crystal & space group & functional & unit cell volume [Å³] & number of formula units Z \\
\hline
SSe3V2 & P3m1 & PBE+D3(BJ) & 108.6 & 1 \\